Within r2SCAN with HSE06 band edges, a S-site vacancy (V$_{\mathrm{S}}$) in orthorhombic Y$_{2}$ZnS$_{4}$ (space group Pnma, No. 62) (position 8d, fractional coordinates 0.17, 0.52, 0.25, growth limit with the lowest E$_{form}$ for this defect) (remark: further charges may be stable) is found to have a formation energy with the Fermi level at midgap of 1.49 eV. A F dopant on an O site (F$_{\mathrm{O}}$) in orthorhombic Sr$_{2}$GeO$_{4}$ (space group Fddd, No. 70) (growth conditions most conducive to defect formation) was studied in r2SCAN with HSE06 band edges, where its formation energy with the Fermi level at midgap equals 0.69 eV. Within r2SCAN with HSE06 band edges, a native Ag interstitial (Ag$_{\mathrm{i}}$) in 3R-AgRhO$_{2}$ (growth conditions most conducive to defect formation) is found to have a formation energy with the Fermi level at midgap of 2.94 eV. Within r2SCAN with HSE06 band edges, a Cl dopant on an O site (Cl$_{\mathrm{O}}$) in monoclinic Rb$_{2}$Bi$_{2}$(SeO$_{3}$)$_{3}$F$_{2}$ (space group Cm, No. 8) (Wyckoff site 4b, x = 0.31, y = 0.22, z = 0.04, growth conditions minimizing the defect formation energy) (remark: further charges may be stable) is found to have a formation energy with the Fermi level at midgap of 1.62 eV.